DFT results

Task: estimate the r²SCAN+rVV10 result for orthorhombic CsPPbS4 (Pnma, no. 62).
Answer: cell volume V 772.2 Å³ and number of atoms in the cell 28

Task: estimate the PBE result for orthorhombic HoPt2Si (Pnma, no. 62).
Answer: unit cell volume (Z = 4) 280.8 Å³

Task: estimate the r²SCAN50+SOC result for rhombohedral Ge4SSe3 (R-3m, no. 166).
Answer: unit cell volume (hexagonal axes) 515.4 Å³, number of formula units Z 3 and volume per atom 21.47 Å³

Task: estimate the r²SCAN result for tetragonal GeHg2P4Sn (I-4, no. 82).
Answer: cell volume (16 atoms) 382.4 Å³

Task: estimate the LDA result for BAs (P63/mmc).
Answer: volume of the unit cell (4 atoms) 70.13 Å³ and volume per atom 17.53 Å³

Q: What does r²SCAN+rVV10 give for cubic OScZr3 (Pm-3m, no. 221)?
A: The unit cell volume (5 atoms) is 93.40 Å³ and the volume per atom is 18.68 Å³.

Task: estimate the SevenNet-0 (machine-learned potential) result for rhombohedral TaV8Zr3 (R3m, no. 160).
Answer: unit cell volume (hexagonal axes, 36 atoms) 583.2 Å³

Task: estimate the LDA result for hexagonal AuGaZr (P63mc, no. 186).
Answer: conventional cell volume (Z = 2) 106.5 Å³ and volume per atom 17.75 Å³

Q: What does HSE06 give for Cu3PSSe3 (Cm)?
A: The unit cell volume (16 atoms) is 319.4 Å³.

Q: What does LAK give for tetragonal As2CdPb (P-4m2, no. 115)?
A: The cell volume (4 atoms) is 128.0 Å³ and the volume per atom is 32.00 Å³.

Task: estimate the rVV10 result for ZrMoS2SeTe (P1) (remark: doubtful: it relaxed to a cell whose proportions differ from the given one's by over 8%).
Answer: cell volume V (Z = 1) 137.5 Å³

Q: What does r²SCAN+U give for rhombohedral trimanganese tellurate (R-3, no. 148)?
A: The conventional cell volume (hexagonal axes, 60 atoms) is 732.6 Å³.

Q: What does r²SCAN+D3(BJ) give for orthorhombic Cd3S2Se (Imm2, no. 44)?
A: The unit cell volume is 312.9 Å³, the number of formula units Z is 2 and the volume per atom is 26.07 Å³.

Task: estimate the r²SCAN+SOC result for trigonal C2NTaZr2 (P3m1, no. 156).
Answer: unit cell volume 72.70 Å³ and number of formula units Z 1

Task: estimate the HSE06 result for cubic Fe4MgY (F-43m, no. 216).
Answer: conventional cell volume (Z = 4) 402.1 Å³

Task: estimate the r²SCAN result for monoclinic Ag2O5Zn2 (P21/c, no. 14).
Answer: conventional cell volume 439.9 Å³ and number of formula units Z 4

Q: What does r²SCAN give for hexagonal Ca2Cl6Sr (P-62m, no. 189)?
A: The unit cell volume (Z = 1) is 214.5 Å³ and the volume per atom is 23.83 Å³.

Task: estimate the r²SCAN+rVV10 result for monoclinic S4SnTe2Zr2 (Cm, no. 8).
Answer: unit-cell volume (18 atoms) 491.1 Å³ and volume per atom 27.29 Å³

Task: estimate the r²SCAN result for triclinic Ga2O11Si4 (P-1, no. 2).
Answer: unit cell volume 191.2 Å³ and number of atoms in the cell 17

Task: estimate the PBEsol result for orthorhombic Ge3IrPt5 (Amm2, no. 38).
Answer: unit cell volume (Z = 2) 271.6 Å³

Task: estimate the PBEsol result for orthorhombic Ce4CuIn2Pt3 (Amm2, no. 38).
Answer: unit-cell volume (Z = 2) 440.8 Å³

Task: estimate the r²SCAN result for tetragonal ReV2 (I4/mmm, no. 139).
Answer: volume of the unit cell (Z = 2) 81.30 Å³

Task: estimate the PET-OMAD-S (machine-learned potential) result for tetragonal La2Pb4Pt3Rh (P-4m2, no. 115).
Answer: unit-cell volume 236.0 Å³ and number of atoms in the cell 10

Q: What does HSE06 give for cubic Bi13O20 (I23, no. 197)?
A: The unit-cell volume is 1109 Å³ and the number of atoms in the cell is 66.

Task: estimate the r²SCAN result for CrVS4 (C2/m).
Answer: unit cell volume 522.0 Å³, number of formula units Z 4 and volume per atom 21.75 Å³

Q: What does r²SCAN give for hexagonal In2LiPt2Sn (P63/mmc, no. 194)?
A: The volume of the unit cell is 224.0 Å³ and the number of formula units Z is 2.

Q: What does r²SCAN give for tetragonal OPRuY (P4/nmm, no. 129)?
A: The cell volume (Z = 2) is 124.7 Å³ and the volume per atom is 15.59 Å³.

Q: What does r²SCAN give for B2 MnNi?
A: The unit cell volume is 24.95 Å³ and the number of formula units Z is 1.

Task: estimate the PET-OMAD-S (machine-learned potential) result for Hg2SSe (Cm).
Answer: volume of the conventional unit cell (24 atoms) 648.4 Å³

Q: What does N12 give for tetragonal AgAl2S4 (P-42m, no. 111)?
A: The cell volume is 149.9 Å³, the number of atoms in the cell is 7 and the volume per atom is 21.41 Å³.

Task: estimate the PBEsol result for trigonal As2S6Sn3 (P-3, no. 147).
Answer: volume of the conventional unit cell 270.4 Å³ and number of atoms in the cell 11

Q: What does rigid-ion Morse (force field) give for orthorhombic ordered Sn0.75Ge0.25O2 (Cmmm, no. 65)?
A: The cell volume (24 atoms) is 270.7 Å³.